DFT results

formula & space group & case & method & remark & result \\
\hline
Zn$_{2}$Fe$_{7}$O$_{12}$ & I4$_{1}$/amd & - & r²SCAN+U & - & elastic stiffness C11 291 GPa; elastic stiffness C12 104 GPa; elastic stiffness C13 148 GPa; elastic stiffness C33 259 GPa; elastic stiffness C44 92.1 GPa; elastic stiffness C66 43.6 GPa \\
SrH$_{4}$P$_{2}$O$_{6}$ & P-1 & holes in the valence band & r²SCAN+SOC & The holes are so heavy that they may hop rather than move in bands, which the calculation assumes & Seebeck coefficient (1e+18 cm⁻³ doping, 300 K) 770 uV/K; Seebeck coefficient (1e+19 cm⁻³ doping, 300 K) 572 uV/K; Seebeck coefficient (1e+20 cm⁻³ doping, 300 K) 374 uV/K; Seebeck coefficient (1e+21 cm⁻³ doping, 300 K) 178 uV/K \\
TaFeSn4 & P4/nbm & - & r2SCAN & - & density ρ 9.32 g/cm^3; energy above the convex hull of competing phases 192 meV/atom; cohesion energy 4.12 eV per atom; DOS at E$_{F}$ 0.69 per eV per atom \\
NbW$_{2}$Al & I4/mmm & - & TM & - & N(E) within ~0.4 eV of E$_{F}$ 0.894 states/eV per atom \\
Co$_{3}$Rh$_{3}$Pt$_{2}$ & Pmm2 & same cell size and shape as Fe$_{3}$Co$_{3}$Pt$_{2}$ & PBEsol & - & net spin moment 0.92 μ_B/atom \\
MoCoIr2 & Cmcm & - & r2SCAN & - & shear elastic modulus 151 GPa; elastic modulus 389 GPa; Poisson's ratio σ 0.29; density ρ 16.4 g/cm^3; bulk modulus (K) 302 GPa; universal anisotropy 0.20 \\
Ru$_{2}$ZnSi & Fm-3m & - & r2SCAN & - & perceptual lightness L* 63; a* 9; b* -13; C* value in CIELAB color space 16 \\
LuGeS & P4/nmm & - & PBEsol & - & E$_{f}$ -1.36 eV per atom \\
a-Te$_{0.5}$Se$_{0.36}$Ge$_{0.14}$ & - & - & r²SCAN+rVV10 & a learned potential made the glass; the alloy has partly unmixed; this method failed its lab check; its conductivities tend to be low & Allen-Feldman thermal conductivity at 100 K 0.122 W/mK; Allen-Feldman thermal conductivity at 150 K 0.126 W/mK; Allen-Feldman thermal conductivity at 200 K 0.127 W/mK; Allen-Feldman thermal conductivity at 250 K 0.128 W/mK; Allen-Feldman thermal conductivity at 400 K 0.129 W/mK; Allen-Feldman thermal conductivity at 500 K 0.129 W/mK \\
C$_{8}$N$_{8}$Ni$_{2}$W & I4/mcm, #140 & (112)-oriented surface, top layer C$_{2}$N$_{2}$, then Ni$_{2}$W$_{2}$, from the bulk band edges & HSE06 & - & surface IP 5.11 eV \\
β-SrHfS$_{3}$ & - & Pb atom occupying a Sr lattice site (PbSr), 1-in-8 replacement & AM05 & doubtful: it includes the strain energy of another functional's geometry & energy of substitution 3.72 eV \\
Ta$_{3}$N$_{4}$ & I4/mmm & - & r²SCAN+rVV10 & - & density ρ 12.82 g/cm^3; energy above the convex hull of competing phases 68 meV/atom; cohesion energy 7.61 eV per atom; DOS at E$_{F}$ 0.20 per eV per atom \\
delafossite CuFeO$_{2}$ & - & - & HSE06, on the structure from r²SCAN+U & - & clamped-ion dielectric permittivity ε(∞) 6.23 \\
Sr2CuOsO6 & I4/m & (100) surface, 8.0 Å film & HSE06 & - & calculated band gap 0.29 eV \\
C$_{14}$H$_{13}$IN$_{2}$O$_{3}$ & P-1 & - & r²SCAN+rVV10 & - & electron occupation of the 2p subshell per carbon atom 2.8; occupied C 2p band centre relative to the VBM -5.34 eV; electron occupation of the 1s subshell per hydrogen atom 0.7; occupied H 1s band centre relative to the VBM -5.93 eV; electron occupation of the 2p subshell per oxygen atom 4.2; occupied O 2p band centre relative to the VBM -4.39 eV \\
CuAu6Ga2 & C2/m & - & r2SCAN & - & worst-axis ρ$_{0λ}$ 11.7 ×10⁻¹⁶ Ω m² \\
ZnC6H2O4N2·2H2O & P-1 & - & r²SCAN+rVV10 & - & elastic stiffness C44 17.3 GPa; elastic stiffness C55 36.2 GPa; elastic stiffness C66 15.1 GPa; elastic stiffness C14 8.6 GPa; elastic stiffness C15 -36.4 GPa; elastic stiffness C16 -18.3 GPa \\
Ni$_{2}$PtSi & I4/mcm & - & HSE06 & - & calculated band gap 0.00 eV \\
LaGaOS$_{2}$ & Pbcm & S monovacancy (VS), 4d (0.34, 0.51, 0.25), growth limit minimizing the defect's ΔH$_{f}$ & r²SCAN with HSE06 band edges & further charges may be stable & formation energy in the +2 charge state with the Fermi level at the valence band maximum -1.69 eV; formation energy in the +1 charge state with the Fermi level at the valence band maximum 0.00 eV; formation energy in the 0 charge state with the Fermi level at the valence band maximum 1.41 eV \\
Na2Ni3Cl8 & R-3m & - & HSE06 & - & calculated band gap 4.30 eV \\
NaLaTc$_{2}$O$_{8}$ & I-4 & - & r2SCAN & - & modulus of the lanthanum nuclear quadrupole coupling e²Qq/h 16.3 MHz; highest nuclear quadrupole resonance frequency of lanthanum 3.49 MHz \\
Y$_{2}$MgPd$_{4}$Ge$_{3}$ & P-4m2 & - & r2SCAN & - & Y 4d contribution to N(E$_{F}$) in states per eV per Y atom 0.80; Pd 4d contribution to N(E$_{F}$) in states per eV per Pd atom 0.29; Ge 4s contribution to N(E$_{F}$) in states per eV per Ge atom 0.033; Ge 4p contribution to N(E$_{F}$) in states per eV per Ge atom 0.50 \\
CaNi2RhGa4 & R-3m & - & r2SCAN & - & minimum Ni–Ga interatomic distance 2.43 angstrom; minimum Rh–Ga interatomic distance 2.55 angstrom; minimum Ca–Ga interatomic distance 3.07 angstrom \\
BaPb2Ti2O7 & R32 & - & r2SCAN & - & non-SOC r2SCAN band gap 3.70 eV \\